Simulation summary

Task: estimate the r2SCAN+rVV10 result for Fr$_{2}$NbOCl$_{5}$ in I4mm.
Answer: bulk modulus B 15 GPa

Task: estimate the r2SCAN + spin-orbit coupling result for CB electrons in FeOCl-type titanium nitride iodide (remark: The undoped crystal's own electrons and holes change the coefficient by 10 μV/K or more up to 10¹⁹ per cm³ at 300 K, up to 10²⁰ at 600 K and up to 10²⁰ at 900 K, and the second set's often at heavier doping and lower temperature too. Those values, of which some even have their sign reversed, hang on the gap, and on giving electrons and holes the same relaxation time. r2SCAN usually makes a gap too narrow. HSE06 gives these bands a gap of 0.47 eV).
Answer: Seebeck coefficient α for a doping density of 1e+18/cm³ at 900 K 22 μV K⁻¹, Seebeck coefficient α for a doping density of 1e+19/cm³ at 900 K 5 μV K⁻¹ and Seebeck coefficient α for a doping density of 1e+20/cm³ at 900 K -87 μV K⁻¹

Q: What does r2SCAN meta-GGA give for Ba$_{3}$PdAl$_{10}$O$_{20}$ in C2/m?
A: The frequency of the strongest IR mode is 644 1/cm, the integrated molar absorption coefficient of the strongest IR band is 1744 km/mol, the sum of IR intensities is 22913 km/mol and the highest polar LO phonon frequency is 986 1/cm.

Task: estimate the r2SCAN meta-GGA result for CaCo2SbN in Cmcm.
Answer: Co 3d electron count per atom (filled states) 7.8, occupied Co 3d band centre relative to E$_{F}$ -2.26 eV, Sb 5s electron count per atom (filled states) 1.6, occupied Sb 5s band centre relative to E$_{F}$ -10.44 eV, Sb 5p electron count per atom (filled states) 3.9 and occupied Sb 5p band centre relative to E$_{F}$ -3.90 eV

Task: estimate the DFT (PBEsol) result for RhPt$_{2}$Zn$_{3}$ in P4/mmm.
Answer: volume per atom 14 Å^3/atom

Q: What does r2SCAN+rVV10 give for Ba$_{2}$SrGa$_{2}$As$_{4}$ in C2/m (at 600 kelvin)?
A: The median speed of heat-carrying phonons along the lowest-κ direction is 1.4 km/s and the median lifetime of the phonons responsible for heat conduction along the hardest heat-flow direction is 5.9 ps.

Q: What does r2SCAN+rVV10 give for TaBr$_{4}$F$_{6}$ in P2$_{1}$/c?
A: The zz component of the Ta electric-field-gradient tensor in its principal axis system is -12.8 ×10²¹ V/m², the (V$_{xx}$ − V$_{yy}$)/V$_{zz}$ at the Ta site is 0.50, the modulus of the tantalum nuclear quadrupole coupling e²Qq/h is 979 MHz and the highest NQR transition frequency for Ta is 204 MHz.

Q: What does r2SCAN with HSE06 band edges give for interstitial Cu in α-TeO2 in P41212?
A: The ZPL energy for electron capture by the +2 charge state is 2.68 eV, the lattice reorganization energy λ (e⁻ capture, initial q = +2) is 0.87 eV, the average phonon energy for electron capture in charge state +2 is 51 meV, the classical nonradiative multiphonon (NMP) barrier for electron capture in charge state +2 is 0.93 eV, the E$_{em}$ (radiative e⁻ capture, initial charge +2) is 1.80 eV and the emission linewidth at 300 K for electron capture by the +2 charge state is 0.57 eV.

Task: estimate the HSE06 hybrid DFT result for a neutral silicon-on-germanium antisite in Ti$_{5}$Ge$_{2}$Si in Fmmm (calculated in a cell of 32 atoms).
Answer: DOS near E$_{F}$ (about ±0.4 eV) 0.770 states/eV per atom

Task: estimate the Stillinger-Weber (force field) result for Cd$_{3}$HgZn$_{2}$Se$_{6}$ in P3m1.
Answer: volume per atom 26 Å^3/atom

Task: estimate the DFT (PBEsol) result for RuPtCu2Al2 in Fmm2.
Answer: DOS near E$_{F}$ (about ±0.2 eV) 0.523 states/eV per atom

Task: estimate the r2SCAN + spin-orbit coupling result for monoclinic silicon arsenide (remark: The undoped crystal's own electrons and holes change the coefficient by 10 μV/K or more up to 10¹⁸ per cm³ at 900 K, and the second set's often at heavier doping and lower temperature too. Those values hang on the gap, and on giving electrons and holes the same relaxation time. r2SCAN usually makes a gap too narrow. HSE06 gives these bands a gap of 1.52 eV).
Answer: undoped thermopower S at 600 K with relaxation time inversely proportional to the DOS -325 μV K⁻¹